First-principles data

Crystal & Space group & System & Theory & Remark & Result \\
\hline
Ge$_{2}$AsTe$_{6}$ & C2/c, no. 15 & - & r2SCAN+rVV10 & - & states at the Fermi level 0.42 per eV per atom \\
CrMoNb$_{2}$N$_{4}$ & P$\bar{6}$m2, no. 187 & - & SevenNet-l3i5 (machine-learned potential) & - & lowest optical phonon at the zone centre (negative if imaginary) -78.94 cm⁻¹ \\
HgH$_{2}$SeBr$_{2}$ & Cmc2$_{1}$, no. 36 & - & r2SCAN+rVV10 & - & electrons per atom (filled shells, Br 4p) 5.6; band centre from the valence band top (filled shells, Br 4p) -1.25 eV \\
CaB2C6 & Fmm2 & - & r2SCAN & - & density 2.16 g/cm³ \\
La$_{2}$W$_{2}$O$_{13}$Te$_{2}$ & P$\bar{1}$, no. 2 & - & r2SCAN & - & energy above hull 0.0 meV/atom; cohesive energy 5.87 eV/atom; density 6.72 g/cm³; formation energy with spin-orbit coupling -2.420 eV/atom \\
Y2MgIr2 & Immm & - & r2SCAN & - & elastic constant (C11) 149 GPa; elastic constant (C12) 88.6 GPa; elastic constant (C13) 76.0 GPa; elastic constant (C22) 212 GPa; elastic constant (C23) 56.5 GPa; elastic constant (C33) 168 GPa \\
VGaFe$_{2}$ & Fm$\bar{3}$m, no. 225 & - & PET-MAD-S 1.6 (machine-learned potential) & - & lowest optical phonon at the zone centre (negative if imaginary) 235.5 cm⁻¹ \\
Hf2RuPd & Fm-3m & - & r2SCAN & - & formation energy -0.69 eV per atom \\
Ru$_{2}$ErSi$_{2}$ & I4/mmm, no. 139 & - & r2SCAN & - & formation energy -0.97 eV per atom \\
SrAu3In3 & Pmmn & (001) surface, ending in Au over 2 In & r2SCAN & - & tensile surface stress averaged over directions 0.8 N/m \\
ZrMgBa$_{2}$Se$_{5}$ & Cmc2$_{1}$, no. 36 & - & r2SCAN+rVV10 & - & field gradient Vzz (Mg) 2.11 ×10²¹ V/m²; field gradient's asymmetry (Mg) 0.47; quadrupole coupling size (Mg) 10.2 MHz; highest NQR line (Mg) 2.93 MHz; field gradient Vzz (Zr) -7.39 ×10²¹ V/m²; field gradient's asymmetry (Zr) 0.40 \\
A15 V3Pd & Pm-3n & Ca substituting for V, 1 in 24 & HSE06 & - & density of states within about 0.4 eV of the Fermi level 0.785 states/eV per atom \\
LiBTe2 & I-42d & (110) surface & r2SCAN+rVV10 & - & surface energy 0.39 J/m² \\
GaAg$_{2}$CsF$_{6}$ & R$\bar{3}$, no. 148 & - & r2SCAN & - & electron mass (in the ab plane) 0.48 m_e; electron mass (along c) 0.52 m_e \\
Cu2CdGeSeS3 & Cm & Cu vacancy, in the growth that favours it most & r2SCAN with HSE06 band edges & - & formation energy with Fermi level in mid gap 0.23 eV \\
Ir$_{4}$Ca$_{2}$GeP$_{3}$ & P$\bar{4}$m2, no. 115 & - & r2SCAN & - & field gradient Vzz (Ca) 1.12 ×10²¹ V/m²; field gradient's asymmetry (Ca) 0.53; quadrupole coupling size (Ca) 1.11 MHz; highest NQR line (Ca) 0.231 MHz; field gradient Vzz (Ge) -9.25 ×10²¹ V/m²; field gradient's asymmetry (Ge) 0.00 \\
CrBeNaS$_{3}$ & Cmcm, no. 63 & - & r2SCAN shifted to the HSE06 gap & - & computed onset above band gap 0.10 eV; onset of direct absorption at 10 per μm 2.48 eV; direct absorption at 589 nm 0.00 per μm; efficiency of an ideal solar cell 0.5 μm thick by direct absorption 13.4 % \\
ZnHgSeS & R3m, no. 160 & - & r2SCAN+rVV10 & - & nearest neighbours (Zn–S) 2.31 Å; nearest neighbours (Zn–Se) 2.47 Å; nearest neighbours (Hg–S) 2.54 Å \\
ordered Sc$_{0.25}$Ga$_{0.75}$N & Cm, no. 8 & - & r2SCAN & - & formation energy -0.79 eV per atom \\
V$_{4}$O$_{7}$F$_{5}$ & P1, no. 1 & - & r2SCAN+U and HSE06 & signs depend on the cell's orientation & piezoelectric strain coefficient (d21) -6.7 pC/N; piezoelectric strain coefficient (d22) 2.2 pC/N; piezoelectric strain coefficient (d23) 2.4 pC/N; piezoelectric strain coefficient (d24) -29.7 pC/N; piezoelectric strain coefficient (d25) 15.7 pC/N; piezoelectric strain coefficient (d26) 21.8 pC/N \\
La3Ru2Au & P4/mmm & - & r2SCAN & - & resistivity times mean free path along worst axis 25.0 ×10⁻¹⁶ Ω m² \\
Zr$_{2}$Ni/O-terminated diamond (110) interface & - & - & r2SCAN & - & interface energy -4.80 J/m² \\
La5AlSi2O13 & Pm & - & r2SCAN & - & electrons per atom (filled shells, La 5d) 1.1; band centre from the valence band top (filled shells, La 5d) -2.48 eV; electrons per atom (filled shells, La 4f) 0.2; band centre from the valence band top (filled shells, La 4f) -1.57 eV; electrons per atom (filled shells, Al 3p) 0.6; band centre from the valence band top (filled shells, Al 3p) -2.62 eV \\
UAgNa$_{2}$Cl$_{8}$ & P2/m, no. 10 & - & r2SCAN+U & - & field gradient Vzz (Na) 0.75 ×10²¹ V/m²; field gradient's asymmetry (Na) 0.03; quadrupole coupling size (Na) 1.88 MHz; highest NQR line (Na) 0.939 MHz; field gradient Vzz (Ag) -15.4 ×10²¹ V/m²; field gradient's asymmetry (Ag) 0.24 \\